First-principles data

Compound	Symmetry	Case	Theory	Result
SrCa₃Si₂	No. 26	electron transport	HSE06 with spin–orbit coupling	Seebeck coefficient at 300 K (doping 1e+18 per cm³) -358 μV/K; Seebeck coefficient at 300 K (doping 1e+19 per cm³) -174 μV/K; Seebeck coefficient at 300 K (doping 1e+20 per cm³) -63 μV/K; Seebeck coefficient at 300 K (doping 1e+21 per cm³) -40 μV/K
YRhAl₁₁	No. 12	-	r2SCAN	elastic constant (C11) 173 GPa; elastic constant (C12) 64.1 GPa; elastic constant (C13) 71.7 GPa; elastic constant (C22) 184 GPa; elastic constant (C23) 79.1 GPa; elastic constant (C33) 121 GPa